Calculated properties

[HSE06] NiO in R3m, no. 160 (remark: other calculations of this phase find no net moment): total magnetic moment per formula unit = 2.0 μB
[r2SCAN] ZrMoC2 in P63/mmc, no. 194: total magnetic moment per formula unit = 0.00 μB
[PBEsol] Cd4FeOTe3Se in P1, no. 1 (remark: another spin order may be lower): total magnetic moment per formula unit = 4.01 μB
[r2SCAN] MgNb4O10 in P1: total magnetic moment per formula unit = 0.00 μB
[PBEsol] CsRb3Co2O4 in Amm2, no. 38 (remark: another spin order may be lower): total magnetic moment per formula unit = 6.00 μB
[r2SCAN] CuMg3O4 in Pm-3m: total magnetic moment per formula unit = 0.00 μB
[revPBE+D3] monoclinic TaNi3: total magnetic moment per formula unit = 0.00 μB
[r2SCAN+rVV10] Nb3Co3Sb4 in I-43d, no. 220: total magnetic moment per formula unit = 0.00 μB
[r2SCAN] Cd4Se3S in Pmn21: total magnetic moment per formula unit = 0.00 μB
[r2SCAN+rVV10] MoO2 in P21/c: total magnetic moment per formula unit = 0.00 μB
[r2SCAN+rVV10] CdAlSbS in Cc, no. 9: total magnetic moment per formula unit = 0.00 μB
[SCAN] GeRu3O8 in Pmmm, no. 47: total magnetic moment per formula unit = 0.00 μB